DFT results

r2SCAN meta-GGA run on PrPmV2O8 (I-4m2) finished: electron effective mass m* = 1.10 m_0
DFT (PBEsol) run on MgHgZn2TeSe3 (Cm) finished: electron effective mass m* = 0.09 m_0